According to DFT (r2SCAN), Ru$_{2}$Lu$_{2}$O$_{7}$ (#227) (at 300 kelvin) has a κ$_{L}$ of 3.6 W/mK, a phonon thermal conductivity of the isotopically pure crystal of 3.6 W/mK, a lattice thermal conductivity κ$_{L}$ for 100 nm grains of 2.4 W/mK, a lattice thermal diffusivity α$_{L}$ of 1.3 mm²/s, a ρc_v of 2.78 MJ/(m³ K) and a heat-capacity-weighted relative anharmonic linewidth (% of phonon frequency) of 3.9.
At the r2SCAN with HSE06 band edges level, TaSn2 on Si(110) (remark: this method failed its lab check) shows an n-type barrier height of 0.58 eV and a p-type barrier height of 0.54 eV.
At the DFT (PBEsol) level, a neutral missing magnesium atom (8-fold site) in Cu$_{4}$ZrMg$_{3}$ (#166) (relative to the pure elements, supercell of 32 atoms) shows a ΔE$_{f}$ of 2.0 eV.
According to DFT (r2SCAN), Nb2FeSi2 (Immm) has a lightness in the CIE L*a*b* color space of 76, a color coordinate a* of 2, a CIE b* of 1 and a CIELAB chroma C* of 2.
At the r2SCAN+rVV10 level, SnBaSb$_{2}$S$_{6}$ (#11) shows a theoretical smallest valence-to-conduction band separation at the same k-point of 0.61 eV.
According to DFT (r2SCAN), HfY$_{3}$Na$_{3}$S$_{8}$ (#166) has a ratio of bulk modulus to shear modulus of 1.48, a compressional wave velocity of 4.82 km/s, a transverse speed of sound of 2.87 km/s, an average elastic wave velocity v$_{m}$ of 3.18 km/s, a Debye temperature of 330 K and a lower limit of lattice thermal conductivity of 0.71 W/mK.
According to r2SCAN+rVV10 with HSE06 band edges, Fm-3m CoSi2(111) on Pnma SnS(100) (remark: this method failed a lab check: a barrier's change between two metals on one substrate) has an n-type barrier height of 0.928 eV and a p-type barrier height of 0.301 eV.
According to DFT (PBEsol), CuZr$_{4}$Mg (#123) has a V/N of 21 Å³/atom.
According to DFT (r2SCAN), VNiTe$_{2}$ (#53) (remark: With all its spins parallel, the crystal lies 48 meV per spin above this order in r2SCAN+rVV10, which is far less than in the model. So its spins don't follow the model, and none of these values can be relied on) has a Néel point of 421 K, a magnetic transition temperature from mean-field theory (MFT) of 716 K, a magnon bandwidth of 332 meV, a maximum spin-wave velocity of 110 km/s and a smallest spin wave velocity of 27 km/s.
At the DFT (r2SCAN) level, alpha-WB shows an abs. cross section per particle volume (small sphere in water, 400–700 nm) of 12 μm²/μm³ and an abs. cross section per particle volume (small sphere in water, 700–1350 nm) of 3.7 μm²/μm³.
At the hybrid DFT (HSE06) level, the (110) surface of Gd3Y13O24 (C2) (ending in Y over GdY2O6, from the bulk band edges) shows a surface IP of 5.7 eV.
At the DFT (r2SCAN) level, Ru$_{2}$FeZrB$_{2}$ (#187) shows a shear modulus of 81 GPa and a modulus of elasticity of 212 GPa.
According to DFT (r2SCAN), GaZn$_{6}$Ru$_{2}$ (#12) has an electronic density of states at the Fermi level N(E$_{F}$) of 0.29 per eV per atom.
At the derived from diffusion Monte Carlo on cohesion (with LDA's fixed nodes) and from the RPA on formation and cohesion (on r2SCAN's orbitals) level, B1 CaS shows a RPA underestimate of E$_{coh}$ of 0.23 eV per atom.
According to r2SCAN + SOC, AcY$_{2}$Li$_{3}$S$_{6}$ (#12) has a hole-band spin splitting of 0.00 meV, a VB spin-splitting coefficient α of 0.00 eV Å, a SOC-induced conduction-band spin splitting of 0.00 meV and a spin-splitting coefficient α for conduction electrons of 0.00 eV Å.
According to DFT (r2SCAN), CuMg$_{5}$ (#123) has a distance between the nearest magnesium and copper atoms of 2.71 Å and a shortest Mg–Mg distance of 3.01 Å.